First-principles data

## Os<sub>6</sub>TiTa<sub>2</sub>Mg<sub>3</sub> in Cmmm
vdW-DF-cx results
unit cell volume (24 atoms): 364.4 Å³

## PtPd<sub>2</sub>Cs<sub>2</sub>S<sub>4</sub> in Fmmm
MACE-MPA-0 (machine-learned potential) results
unit cell volume: 1031 Å³
number of formula units Z: 4
volume per atom: 28.63 Å³